Cs3AuGe4 (Pmmn) was studied in HSE06+SOC, where its intrinsic thermopower at 600 K with a scattering rate proportional to the density of states equals -532 uV/K and its intrinsic thermopower at 900 K with a scattering rate proportional to the density of states equals -330 uV/K.
Within r2SCAN+SOC, YZnSn (P6_3/mmc) (remark: The undoped crystal's own electrons and holes change the coefficient by 10 μV/K or more up to 10²¹ per cm³ at 300 K, up to 10²¹ at 600 K and up to 10²¹ at 900 K, and the second set's often at heavier doping and lower temperature too. Those values, of which some even have their sign reversed, hang on the overlap, and on giving electrons and holes the same relaxation time. r2SCAN can close a real gap. HSE06 gives these bands no gap) is found to have an intrinsic thermopower at room temperature with a scattering rate proportional to the density of states of -11 uV/K, an intrinsic thermopower at 600 K with a scattering rate proportional to the density of states of -10 uV/K and an intrinsic thermopower at 900 K with a scattering rate proportional to the density of states of -6 uV/K.
ordered In0.5Al0.5As (R3m) was studied in r2SCAN+SOC, where its intrinsic thermopower at 600 K with a scattering rate proportional to the density of states equals -852 uV/K and its intrinsic thermopower at 900 K with a scattering rate proportional to the density of states equals -568 uV/K.
Within r2SCAN+SOC, E-phase TiNiSi (remark: The undoped crystal's own electrons and holes change the coefficient by 10 μV/K or more up to 10²¹ per cm³ at 300 K, up to 10²¹ at 600 K and up to 10²¹ at 900 K, and the second set's often at heavier doping and lower temperature too. Those values, of which some even have their sign reversed, hang on the overlap, and on giving electrons and holes the same relaxation time. HSE06 gives these bands no gap) is found to have an intrinsic thermopower at room temperature with a scattering rate proportional to the density of states of -29 uV/K, an intrinsic thermopower at 600 K with a scattering rate proportional to the density of states of -30 uV/K and an intrinsic thermopower at 900 K with a scattering rate proportional to the density of states of -26 uV/K.
Within r2SCAN+SOC, K2PdAs2 (Cmcm) (remark: The undoped crystal's own electrons and holes change the coefficient by 10 μV/K or more up to 10¹⁸ per cm³ at 600 K and up to 10¹⁹ at 900 K, and the second set's often at heavier doping and lower temperature too. Those values hang on the gap, and on giving electrons and holes the same relaxation time. r2SCAN usually makes a gap too narrow. HSE06 gives these bands a gap of 1.53 eV) is found to have an intrinsic thermopower at 600 K with a scattering rate proportional to the density of states of 387 uV/K and an intrinsic thermopower at 900 K with a scattering rate proportional to the density of states of 316 uV/K.
Within HSE06+SOC, ordered CdSnAs1.5P0.5 (C2) is found to have an intrinsic thermopower at room temperature with a scattering rate proportional to the density of states of -835 uV/K, an intrinsic thermopower at 600 K with a scattering rate proportional to the density of states of -405 uV/K and an intrinsic thermopower at 900 K with a scattering rate proportional to the density of states of -257 uV/K.
Within r2SCAN+SOC, Cu2ZnSnSe3S (Cm) (remark: The undoped crystal's own electrons and holes change the coefficient by 10 μV/K or more up to 10¹⁹ per cm³ at 300 K, up to 10²⁰ at 600 K and up to 10²⁰ at 900 K, and the second set's often at heavier doping and lower temperature too. Those values, of which some even have their sign reversed, hang on the gap, and on giving electrons and holes the same relaxation time. r2SCAN usually makes a gap too narrow. HSE06 gives these bands a gap of 0.68 eV) is found to have an intrinsic thermopower at room temperature with a scattering rate proportional to the density of states of -62 uV/K, an intrinsic thermopower at 600 K with a scattering rate proportional to the density of states of -35 uV/K and an intrinsic thermopower at 900 K with a scattering rate proportional to the density of states of -23 uV/K.
Within r2SCAN+SOC, AgPdRhO4 (Imma) (remark: The undoped crystal's own electrons and holes change the coefficient by 10 μV/K or more up to 10¹⁸ per cm³ at 300 K, up to 10²⁰ at 600 K and up to 10²¹ at 900 K, and the second set's often at heavier doping and lower temperature too. Those values, of which some even have their sign reversed, hang on the gap, and on giving electrons and holes the same relaxation time. r2SCAN usually makes a gap too narrow. HSE06 gives these bands a gap of 1.21 eV) is found to have an intrinsic thermopower at room temperature with a scattering rate proportional to the density of states of -444 uV/K, an intrinsic thermopower at 600 K with a scattering rate proportional to the density of states of -229 uV/K and an intrinsic thermopower at 900 K with a scattering rate proportional to the density of states of -160 uV/K.
Within r2SCAN+SOC, Ba3(BO3)As (P6_3/mmc) is found to have an intrinsic thermopower at 900 K with a scattering rate proportional to the density of states of 342 uV/K.
ordered W0.5Mo0.5S2 (Amm2) was studied in HSE06+SOC, where its intrinsic thermopower at 900 K with a scattering rate proportional to the density of states equals 612 uV/K.
Within HSE06+SOC, SrSnS3 (Pnma) is found to have an intrinsic thermopower at 900 K with a scattering rate proportional to the density of states of -554 uV/K.
CaCuScTe3 (P2_1/m) was studied in HSE06+SOC, where its intrinsic thermopower at 900 K with a scattering rate proportional to the density of states equals -96 uV/K.